Compound & Symmetry & Functional & Remark & Net moment [μB/formula unit] \\
\hline
tetragonal Fe₆Pt₄NiPd & I4/mmm & HSE06 & another spin order may be lower & 22.39 \\
cubic CrRh₂S₄ & Fd3̄m & PBEsol & - & 0.00 \\
monoclinic Hf₂ZrN₄ & C2/m & r²SCAN & - & 0.00 \\
triclinic NaOsO₃ & P1̄ & r²SCAN & - & 0.00 \\
CeRuGe & P4/nmm & r²SCAN & - & 1.20 \\
U2Au2Bi & I4/mmm & PBE & - & 2.23 \\
EuNi2Si2 & I4/mmm & r²SCAN & - & 0.00 \\
hexagonal Fe₃Sn₂Pb & P6̄m2 & r²SCAN & another spin order may be lower & 7.54 \\
cubic MgNiTe & F4̄3m & r²SCAN & - & 0.00 \\
monoclinic RbAg(IO₃)₄ & C2 & r²SCAN & - & 0.00 \\
trigonal CaRhPtO₆ & P312 & r2SCAN+rVV10 & another spin order may be lower & 3.00 \\
rhombohedral KZr₄N₅ & R3̄m & r2SCAN+rVV10 & - & 0.00 \\
tetragonal TiVMn₂ & P4/mmm & r²SCAN & - & 1.0 \\
orthorhombic CeCu₄Al & Cmmm & r²SCAN & - & 0.00 \\
tetragonal ScAsTe & P4/nmm & r2SCAN+rVV10 & - & 0.00 \\
PdPtFe6 & P-6m2 & PBEsol & doubtful: it relaxed to a cell whose proportions differ from the given one's by over 8%; another spin order may be lower & 6.30 \\
trigonal CoAg₂ & P3̄m1 & TPSS & not the ground state & 1.72 \\
hausmannite (Mn₃O₄) & - & r2SCAN+U & in its own antiferromagnetic order & 0.00 \\
cubic VAg₃ & Pm3̄m & WC & another spin order may be lower & 3.48 \\
BaAg2GeS4 & I-42m & r²SCAN & - & 0.00 \\
triclinic Li₁₂AuZr₄Nb₃Te₈O₄₈ & P1 & r2SCANh & - & 0.00 \\
hexagonal TiMoS₂Te₂ & P6̄m2 & HSE06 & - & 0.05 \\
G-phase Hf₆Co₇Al₁₆ & - & PBE & - & 0.03 \\
rhombohedral LiSrYbAlSbSe₂ & R3̄m & r²SCAN & - & 0.00 \\